Task: estimate the r2SCAN+rVV10 result for Rb2Li2CaBr6 in No. 12.
Answer: conventional cell volume (22 atoms) 732.2 Å³ and volume per atom 33.28 Å³

Task: estimate the r2SCAN+rVV10 result for β-Ca3Al2N4.
Answer: conventional cell volume (Z = 4) 473.4 Å³

Task: estimate the r2SCAN meta-GGA result for MoPt2-type VPt2 in Immm.
Answer: conventional cell volume (6 atoms) 87.36 Å³

Task: estimate the r2SCAN meta-GGA result for ZnInHfN3 in No. 6.
Answer: conventional cell volume 954.7 Å³ and number of formula units Z 12